Simulation summary

Calculations on GaIn4P3Sb2 [R3m, No. 160] (+0.8% biaxial strain in the (11-20) plane) with PET-OMAD-S (machine-learned potential) yield a lowest zone-center optical phonon frequency (negative if imaginary) of 25.54 cm-1.
Calculations on SrTiF6 [R-3m] with DFT-r2SCAN yield an atomic volume of 13 Å^3/atom.
With r²SCAN + spin-orbit coupling, we obtain for electrons in Cs2PdI2Cl4 [I4/mmm] (remark: The undoped crystal's own electrons and holes change the coefficient by 10 μV/K or more up to 10¹⁹ per cm³ at 900 K, and the second set's often at heavier doping and lower temperature too. Those values hang on the gap, and on giving electrons and holes the same relaxation time. r2SCAN usually makes a gap too narrow. HSE06 gives these bands a gap of 1.30 eV) a maximum PF/τ at 300 K of 22 ×10¹⁰ W/(m K² s), a maximum PF/τ at 600 K of 56 ×10¹⁰ W/(m K² s) and a maximum PF/τ at 900 K of 78 ×10¹⁰ W/(m K² s).
With DFT-r2SCAN, we obtain for Bi2Sn2Au2Pt [C2/m, No. 12] a color coordinate L* of 89, a colour parameter a* of 2, a CIE 1976 b* coordinate of 1 and a C* of 2.
Calculations on Ni5Y2C3 [P4/mbm, No. 127] with DFT-r2SCAN yield a Drude plasma energy ħΩ_p of 1.53 eV, a Fermi velocity vF (rms) of 1.96 ×10⁵ m/s, a resistivity–mean free path product (ρλ) of 44.3 ×10⁻¹⁶ Ω m², a lowest Drude plasma frequency of 1.50 eV, a ħω_p (max) of 1.58 eV and a best-axis ρλ of 40.2 ×10⁻¹⁶ Ω m².
With r²SCAN+rVV10, we obtain for C16H20Cl2CuN8O6 [P-1] a C45 of 4.6 GPa, a C46 of -0.9 GPa and a C56 of 6.4 GPa.
With r²SCAN + spin-orbit coupling, we obtain for p-type transport in ZrInCuSe2S [Cmcm, No. 63] (remark: The undoped crystal's own electrons and holes change the coefficient by 10 μV/K or more up to 10¹⁸ per cm³ at 600 K and up to 10¹⁹ at 900 K, and the second set's often at heavier doping and lower temperature too. Those values hang on the gap, and on giving electrons and holes the same relaxation time. r2SCAN usually makes a gap too narrow. HSE06 gives these bands a gap of 0.79 eV) a maximum S²σ/τ at 300 K for abs(S) ≥ 100 μV/K of 5.6 ×10¹⁰ W/(m K² s).
With DFT-HSE06, we obtain for GeSiB31As31 [R3m] a total magnetic moment per atom of 0.0 Bohr magnetons per atom.
With DFT-HSE06, we obtain for the point defect Ge_O (next to 4 La) in lanthanum zirconium oxide pyrochlore (1 in 28) a substitutional energy of 11.5 eV.
Calculations on p-type transport in protactinium(V) chloride [C2/c, No. 15] with HSE06 + spin-orbit coupling yield a thermopower S with 1e+18 carriers/cm³ at 900 K of 776 uV/K, a thermopower S with 1e+19 carriers/cm³ at 900 K of 578 uV/K, a thermopower S with 1e+20 carriers/cm³ at 900 K of 381 uV/K and a thermopower S with 1e+21 carriers/cm³ at 900 K of 193 uV/K.
Calculations on LaYSbTe [R3m] with r²SCAN+rVV10 yield an unscreened free-carrier plasma energy ħω_p of 4.13 eV, a lowest-energy plasmon of 1.29 eV, an energy width of the transparent range above the plasmon of 0.20 eV, a solar-weighted absorptance of an optically thick sample of 60 %, a visible light transmission (VLT) through a 10 nm film of 51 % and a width of the hyperbolic frequency range of 0.00 eV.
Calculations on the (110) face of SnMgHo [I4/mmm, No. 139] (outermost layer half a layer of Mg, subsurface HoSn) with DFT-r2SCAN yield a vertical relaxation of surface magnesium (negative towards the centre of the slab) of -0.16 Å.
With HSE06 + spin-orbit coupling, we obtain for half-Heusler LiInSn [F-43m] an undoped electrical conductivity over relaxation time at 300 K of 18 ×10¹⁸ per Ω m s, an undoped electrical conductivity over relaxation time at 600 K of 22 ×10¹⁸ per Ω m s and an undoped electrical conductivity over relaxation time at 900 K of 29 ×10¹⁸ per Ω m s.
With r²SCAN + spin-orbit coupling, we obtain for p-type transport in magnesium disulfate [P-1, No. 2] (remark: The holes are so heavy that they may hop rather than move in bands, which the calculation assumes) a thermopower S with 1e+18 carriers/cm³ at 600 K of 781 uV/K, a thermopower S with 1e+19 carriers/cm³ at 600 K of 582 uV/K, a thermopower S with 1e+20 carriers/cm³ at 600 K of 383 uV/K and a thermopower S with 1e+21 carriers/cm³ at 600 K of 180 uV/K.
Calculations on V2ZrRaO8 [P-3m1, No. 164] with DFT-HSE06 yield a calculated electronic band gap of 4.5 eV.
Calculations on MgZrAu4 [Cmmm] with DFT-r2SCAN yield an optical dielectric constant (real part, 633 nm) of 11 and an imaginary permittivity ε″ at 633 nm of 15.